At the PET-OMat-S (machine-learned potential) level, SrPtPb (space group P2_13, #198) shows a conventional cell volume (12 atoms) of 366.5 Å³ and a volume per atom of 30.54 Å³.
At the DFT (PBEsol) level, Ca5Te3SSe (space group Cm, #8) shows a volume of the unit cell of 561.9 Å³ and a number of formula units Z of 2.
According to r2SCAN meta-GGA, NbPSe (space group Immm, #71) has a conventional cell volume of 211.2 Å³, a number of atoms in the cell of 12 and a volume per atom of 17.60 Å³.
At the HSE06 hybrid DFT level, NbAu (space group P4/mmm, #123) shows a cell volume of 34.57 Å³ and a number of atoms in the cell of 2.
At the PBE+D4 level, CdZnSeS (space group Pmm2) shows a conventional cell volume of 95.42 Å³ and a number of formula units Z of 1.
According to DFT (PBE), Mg2SSe (space group P3m1, #156) has a unit cell volume of 99.61 Å³ and a number of formula units Z of 1.
According to r2SCAN meta-GGA, ScBeP (space group P6_3/mmc, #194) has a unit-cell volume (Z = 2) of 82.14 Å³.
According to DFT (PBE), SrAg2Hg (space group Cmcm, #63) has a cell volume V of 405.8 Å³ and a number of atoms in the cell of 16.
At the PET-OMat-S (machine-learned potential) level, VRh2Ga (space group Fm-3m, #225) shows a unit cell volume (16 atoms) of 224.0 Å³.
According to PET-OMat-S (machine-learned potential), CdIn2Se4 (space group I-42m) has a cell volume of 423.1 Å³ and a number of formula units Z of 2.
At the HSE06 hybrid DFT level, RbCuC2 (space group P4_2/mmc, #131) shows a unit cell volume of 207.3 Å³ and a number of atoms in the cell of 8.
According to PET-OMat-S (machine-learned potential), CaCuP (space group P6_3/mmc, #194) has a unit cell volume (6 atoms) of 111.0 Å³ and a volume per atom of 18.50 Å³.
At the DFT (PBEsol) level, PtAgRhAl (space group Pmmm, #47) shows a unit-cell volume of 58.43 Å³ and a number of formula units Z of 1.
According to DFT (PBE), L12 Pt3In (space group Pm-3m, #221) has a cell volume V of 66.73 Å³ and a number of atoms in the cell of 4.
At the r2SCAN+SOC level, Fr3HI2 (space group P-3m1, #164) shows a conventional cell volume (Z = 1) of 314.3 Å³.
At the r2SCAN+U level, Ag2NiGeO4 (space group P2/m, #10) shows a volume of the conventional unit cell of 94.88 Å³, a number of atoms in the cell of 8 and a volume per atom of 11.86 Å³.
At the r2SCAN meta-GGA level, CaInF6 (space group Fm-3m, #225) shows a conventional cell volume of 645.6 Å³, a number of formula units Z of 4 and a volume per atom of 20.17 Å³.
According to HSE06 hybrid DFT, rock-salt scandium monophosphide (space group Fm-3m, #225) has a conventional cell volume (8 atoms) of 149.5 Å³.
At the r2SCAN meta-GGA level, Al2STeSe (space group Cc, #9) shows a cell volume (Z = 4) of 539.2 Å³.
At the r2SCAN meta-GGA level, Ti2AuCuSi4 (space group P-4m2, #115) shows a unit cell volume of 115.5 Å³, a number of formula units Z of 1 and a volume per atom of 14.44 Å³.
According to r2SCAN+D3(BJ), Ba2Sr4ZrO8 (space group I4/mmm, #139) has a unit-cell volume (Z = 2) of 554.3 Å³ and a volume per atom of 18.48 Å³.
At the r2SCAN meta-GGA level, DyFe6Ge6 (space group Cmcm, #63) shows a cell volume (Z = 4) of 740.0 Å³ and a volume per atom of 14.23 Å³.
According to rSCAN, TaV2W3C3 (space group P3m1, #156) has a conventional cell volume of 108.8 Å³ and a number of atoms in the cell of 9.
At the DFT (PBEsol) level, RbAgRuCl6 (space group P312, #149) shows a unit cell volume of 263.0 Å³ and a number of formula units Z of 1.